Calculated properties

Within HSE06, trigonal Cs2NaCoH6 (P-3m1, No. 164) is found to have a theoretical bandgap energy of 4.21 eV.

Within r2SCAN, trigonal MgAu2ZnSn (P3m1, No. 156) is found to have a lowest zone-centre optic mode frequency (negative when imaginary) of 33.29 cm⁻¹.